Q: What does r²SCAN+rVV10 give for Np-237 Mossbauer data on NpKTe2 (R-3m, No. 166)?
A: The isomer shift against NpAl2 (Np) is 24 mm/s.

Q: What does r2SCAN give for Np-237 Mossbauer data on NpPtMgO6 (P-31c, No. 163)?
A: The isomer shift against NpAl2 (Np) is -59 mm/s.

Task: estimate the r2SCAN result for the 237Np Mössbauer spectrum of NpB4 (P4/mbm).
Answer: isomer shift against NpAl2 (Np) 15 mm/s

Task: estimate the r2SCAN result for the 237Np Mössbauer spectrum of Li2InNpO6 (R3).
Answer: isomer shift against NpAl2 (Np) -83 mm/s, quadrupole coupling (Np) -11.12 mm/s, field gradient Vzz (Np) -5.68 ×10²¹ V/m² and field gradient's asymmetry (Np) 0.00

Task: estimate the r2SCAN result for Np-237 Mossbauer data on NpFrBr6 (R-3m, No. 166).
Answer: isomer shift against NpAl2 (Np) -18 mm/s

Task: estimate the r2SCAN result for Np-237 Mossbauer data on AuCu3-type Ga3Np.
Answer: isomer shift against NpAl2 (Np) 6 mm/s

Q: What does r²SCAN+rVV10 give for Np-237 Mossbauer data on NpCuBaSe4 (P2_1/m, No. 11)?
A: The isomer shift against NpAl2 (Np) is 12 mm/s.

Q: What does r2SCAN give for Np-237 Mossbauer data on NpCe2Ca3N6 (C2/m, No. 12)?
A: The isomer shift against NpAl2 (Np) is -14 mm/s.